First-principles data

With DFT (PBEsol), we obtain for RhPtNiAl3 (P3m1) a free-carrier plasma energy averaged over all directions of 6.231 eV, a bare in-plane plasma frequency ωp,ab of 6.198 eV, a c-axis Drude plasma frequency of 6.297 eV, a ρ0λ averaged over transport directions of 8.624 10⁻¹⁶ Ω m², a basal-plane resistivity scaling figure of merit (ρ0λ) of 8.758 10⁻¹⁶ Ω m² and a c-axis resistivity scaling figure of merit (ρ0λ) of 8.368 10⁻¹⁶ Ω m².